Simulation summary

[r2SCAN] InRh8Sb2 (Immm, orthorhombic): Rh–Sb nearest-neighbor distance = 2.65 Å, minimum Rh–Rh interatomic distance = 2.72 Å, Rh–In nearest-neighbor distance = 2.75 Å
[r2SCAN] Ga16La4Rh3 (P4/mmm, tetragonal): Rh–Ga nearest-neighbor distance = 2.55 Å, minimum Ga–Ga interatomic distance = 2.61 Å, La–Ga nearest-neighbor distance = 3.11 Å
[r2SCAN] YAs2O4Cl (P4212): As–O nearest-neighbor distance = 1.74 Å, Y–O nearest-neighbor distance = 2.25 Å, As–Cl nearest-neighbor distance = 2.92 Å, Y–Cl nearest-neighbor distance = 3.14 Å
[r2SCAN] FeGaIrRu (F-43m, cubic): Fe–Ir nearest-neighbor distance = 2.59 Å, Fe–Ru nearest-neighbor distance = 2.59 Å, Ru–Ga nearest-neighbor distance = 2.59 Å
[r2SCAN+rVV10] Rb3AcPu2Te6 (C2/m): Pu–Te nearest-neighbor distance = 3.17 Å, Ac–Te nearest-neighbor distance = 3.32 Å, Rb–Te nearest-neighbor distance = 3.59 Å
[r2SCAN] MgHfPtZn (F-43m): Hf–Pt nearest-neighbor distance = 2.80 Å, Mg–Pt nearest-neighbor distance = 2.80 Å, Mg–Zn nearest-neighbor distance = 2.80 Å
[r2SCAN] Ba2N4RbRe (Pmn2_1, orthorhombic): Re–N nearest-neighbor distance = 1.81 Å, Ba–N nearest-neighbor distance = 2.70 Å, Rb–N nearest-neighbor distance = 2.75 Å
[r2SCAN+rVV10] Ba3Ca2Sb4 (C2/m, monoclinic): minimum Sb–Sb interatomic distance = 2.85 Å, Ca–Sb nearest-neighbor distance = 3.04 Å, Ba–Sb nearest-neighbor distance = 3.43 Å